Computed values

r²SCAN predicts that substitutional N on the Si site at the MoSi2(001)/Si(110) interface (1.59 x 10^14 cm^-2) (remark: another sort of site lies lower; the contact is strongly strained; a lone dopant may differ; an idealized interface; this method failed its lab check) has a substitutional impurity energy on the silicon site in the bulk region of MoSi2, referenced to the principal interface site of 3.86 eV and a ΔE (main interface site → interstitial site in bulk MoSi2) of 2.86 eV.